Computed values

Crystal, Space group, System, Theory, Mobility of holes computed using the full matrix elements [cm2/V·s]
YHSe, P6̄m2, carriers: holes, "full matrix elements in PBEsol, on HSE06's bands", 360